According to r2SCAN, rhombohedral TiTaMoB₆ (R3m) has a total spin moment of 0.00 μB per formula unit.
According to r2SCAN+rVV10, rhombohedral La₇TeBr₁₂ (R-3) has a total spin moment of 0.00 μB per formula unit.
At the r2SCAN level, tetragonal Ba₂SnP₄ (I-42d) shows a total spin moment of 0.00 μB per formula unit.
According to r2SCAN+rVV10, monoclinic diselenium pentoxide (P2₁/c) has a total spin moment of 0.00 μB per formula unit.
According to r2SCAN, Sr2GeO4 (P21/c) has a total spin moment of 0.00 μB per formula unit.
According to r2SCAN, tetragonal W₄MoCr₅ (P4/mmm) has a total spin moment of 0.42 μB per formula unit.
At the PBE level, hexagonal RhCo₃ (P-6m2) shows a total spin moment of 5.75 μB per formula unit.
According to PBE, tetragonal FeRuZnGe (I4/mmm) (remark: another spin order may be lower) has a total spin moment of 1.5 μB per formula unit.
According to r2SCAN, monoclinic K₂Mg₃H₈ (C2/m) has a total spin moment of 0.00 μB per formula unit.
At the r2SCAN level, tetragonal BaAu₂O₂ (I4/mmm) shows a total spin moment of 0.00 μB per formula unit.
At the r2SCAN level, tetragonal TiCo₄Ge₃ (I4/mmm) (remark: another spin order may be lower) shows a total spin moment of 3.80 μB per formula unit.
At the r2SCAN level, MoSn3S8 (R-3m) (remark: not the ground state) shows a total spin moment of 2.00 μB per formula unit.
According to r2SCAN, monoclinic Cs₃MgInSn₃ (P2₁/m) has a total spin moment of 0.00 μB per formula unit.
At the PBEsol level, tetragonal RuPt₆Ni (P4/mmm) (remark: another spin order may be lower) shows a total spin moment of 0.81 μB per formula unit.
At the PBEsol level, BaTl3Ge (I4mm) shows a total spin moment of 0.00 μB per formula unit.
At the r2SCAN level, orthorhombic Co₃Pt₅ (Cmmm) shows a total spin moment of 8.22 μB per formula unit.
At the r2SCAN+rVV10 level, orthorhombic SnGe₂Sb (Imma) shows a total spin moment of 0.00 μB per formula unit.
At the PBEsol level, orthorhombic VMnIrCo (Pmmm) shows a total spin moment of 1.27 μB per formula unit.
At the r2SCAN level, monoclinic Mn₃AsCl₂Br (Pm) (remark: another spin order may be lower) shows a total spin moment of 14.78 μB per formula unit.
At the r2SCAN level, orthorhombic Sc₇Ru₂Te₂ (Imm2) shows a total spin moment of 0.00 μB per formula unit.
At the r2SCAN+U+rVV10 level, rhombohedral Na₂MoBr₆ (R-3) shows a total spin moment of 2.00 μB per formula unit.
At the r2SCAN+U level, monoclinic PbCo₃(P₂O₇)₂ (P2₁/c) shows a total spin moment of 0.00 μB per formula unit.
According to r2SCAN, Mg9Si5 (P63/m) has a total spin moment of 0.00 μB per formula unit.
According to r2SCAN+rVV10, monoclinic TeSe₂ (C2/m) has a total spin moment of 0.00 μB per formula unit.
According to r2SCAN, monoclinic RhSnBr₅ (P2₁) has a total spin moment of 0.00 μB per formula unit.
At the r2SCAN level, half-Heusler LiMgSb shows a total spin moment of 0.00 μB per formula unit.
According to r2SCAN+SOC, Ca2GdIr (Cmcm) (remark: another spin order may be lower) has a total spin moment of 7.39 μB per formula unit.
According to r2SCAN, trigonal CdTiTeO₆ (P312) has a total spin moment of 0.00 μB per formula unit.
At the r2SCAN level, monoclinic MnNbSi₂ (P2₁) (remark: another spin order may be lower) shows a total spin moment of 2.14 μB per formula unit.
According to r2SCAN+rVV10, triclinic Rb₂KCeCl₈ (P-1) has a total spin moment of 1.00 μB per formula unit.
At the r2SCAN+rVV10 level, cubic KBiTe₂ (Fd-3m) shows a total spin moment of 0.00 μB per formula unit.
At the r2SCAN+rVV10 level, LiLaTe2 (I41/amd) shows a total spin moment of 0.00 μB per formula unit.